compound; space group; theory; formation energy from the elements [eV per atom]
Tl2NpO2F4; C2/m; r²SCAN+U; -2.7